DFT results

DFT-HSE06 predicts that the (100) surface plane of At₂Cl₂Cs₂Pb (space group I4/mmm, No. 139) (11.3 Å slab) has a surface electron affinity of 2.43 eV.
DFT-r2SCAN gives CF₂ScY (space group P3m1, No. 156) a refractive indices for light polarised (across c) of 2.756 and a refractive indices for light polarised (along c) of 2.021.
r2SCAN+rVV10 shifted to the HSE06 gap gives Cl₇CsK₂Sr₂ (space group C2/m, No. 12) a refractive index at 589 nm (at 34° from c) of 1.58, a refractive index at 589 nm (along b) of 1.58 and a refractive index at 589 nm (at 49° from a) of 1.59.
DFT-r2SCAN gives Zr4IrPd (space group Cmmm) a colour CIELAB (L*) of 81, a colour CIELAB (a*) of -1, a colour CIELAB (b*) of 2 and a colour CIELAB (C*) of 2.
r2SCAN with HSE06 band edges gives the O self-interstitial in Pr₂(HPO₃)₃·H₂O (space group P2₁/c, No. 14) a unpaired electrons (charge +1) of 1, a unpaired electrons (charge 0) of 0.00, a unpaired electrons (charge -1) of 1 and a unpaired electrons (charge -2) of 0.00.
DFT-r2SCAN predicts that AuNbTi₂ (space group P4/mmm, No. 123) has a resistivity times mean free path along worst axis of 11.4 ×10⁻¹⁶ Ω m².
DFT-r2SCAN predicts that Al₇HfMn₅ (space group Imm2, No. 44) has a states at the Fermi level of 0.53 per eV per atom.
WC predicts that the (100) surface of Pb2CdSSe2 (space group I4mm) (8.4 Å film) (remark: doubtful: it includes the strain energy of another functional's geometry) has a surface energy of 0.38 J/m2.
r2SCAN+rVV10 predicts that CdCl₆InY (space group P-31c, No. 163) has a nearest neighbours (Cd–Cl) of 2.63 Å, a nearest neighbours (Y–Cl) of 2.64 Å and a nearest neighbours (In–Cl) of 3.13 Å.
DFT-HSE06 gives a N substitutional on O in CuO₈W₂Y (space group P-1, No. 2) (Wyckoff position 2i (0.46, 0.3, 0.52)) (remark: further charges may be stable) a transition level above valence band (0/-1) of 0.54 eV and a transition level below conduction band (0/-1) of 1.82 eV.
r2SCAN+U+rVV10 gives Cl₈Mn₂Rb₃ (space group C2/m, No. 12) a states at the Fermi level of 0.30 per eV per atom.
DFT-r2SCAN gives As₂Rh₅Y (space group Immm, No. 71) an elastic constant (C11) of 244 GPa, an elastic constant (C12) of 123 GPa, an elastic constant (C13) of 137 GPa, an elastic constant (C22) of 362 GPa, an elastic constant (C23) of 165 GPa and an elastic constant (C33) of 251 GPa.
DFT-HSE06 predicts that AuGePSe (space group R3m, No. 160) has a formation energy of -0.02 eV/atom.
HISS gives C₄Cr₄Mo₂NbZr (space group I4mm, No. 107) a calculated band gap of 0.00 eV.
BEEF-vdW predicts that Na3Ag2AuCl6 (space group C2/m) has a volume of 29.6 Å³/atom.
DFT-r2SCAN predicts that BiPd₂SnSr (space group P4/nmm, No. 129) has a permittivity at 633 nm (ε1) of -8.7 and a permittivity at 633 nm (ε2) of 8.6.